Simulation summary

| Crystal | Space group | Case | Functional | Calculated bowing parameter b of the energy gap [eV] |
|---|---|---|---|---|
| CdGeAs₁.₇₉₂P₀.₂₀₈ | I-42d, no. 122 | disordered solid solution | hybrid DFT (HSE06) | 0.14 |